Calculated properties

Task: estimate the r2SCAN+rVV10 result for AgMnTe2 (P21/m) (remark: metallic, and in good metals electrons carry most of the heat).
Answer: bulk over shear modulus 2.99, longitudinal sound speed 2.96 km/s, transverse sound speed 1.42 km/s, mean sound speed 1.60 km/s, Debye temperature 161 K and minimum lattice thermal conductivity 0.37 W/(m K)

Task: estimate the r2SCAN result for CrWN2 (Cmcm).
Answer: bulk modulus 264 GPa

Task: estimate the r2SCAN with HSE06 band edges result for a nitrogen-on-oxygen substitution in benitoite-type BaSi4O9 (site 6k at 0.4 0.26 0.25, in the growth that favours it most).
Answer: formation energy with Fermi level in mid gap 1.47 eV

Task: estimate the r2SCAN result for AuAsO4 (C2/c).
Answer: elastic constant (C44) 15.9 GPa, elastic constant (C55) 42.4 GPa, elastic constant (C66) 22.9 GPa, elastic constant (C15) -20.2 GPa, elastic constant (C25) 8.1 GPa and elastic constant (C35) -15.6 GPa

Q: What does r2SCAN give for Hf2Ni3CuGa2 (P3m1)?
A: The shear modulus is 84.6 GPa, the Young's modulus is 217 GPa, the Poisson ratio is 0.28, the density is 10.7 g/cm³, the hydrostatic bulk modulus is 166 GPa and the universal anisotropy index is 0.05.

Task: estimate the r2SCAN result for Hf2Fe3Co (R-3m).
Answer: field gradient Vzz (Co) -4.30 ×10²¹ V/m², field gradient's asymmetry (Co) 0.00, quadrupole coupling size (Co) 43.7 MHz and highest NQR line (Co) 9.37 MHz

Q: What does HSE06 give for C22H30N12O8Zn (P-1)?
A: The computed band gap is 4.45 eV.

Q: What does r2SCAN give for Sr7Ir4O15 (P21)?
A: The formation energy is -2.13 eV/atom.